Computed values

- tetragonal KBi4F13 (space group No. 82): r²SCAN formation energy from the elements -2.69 eV atom⁻¹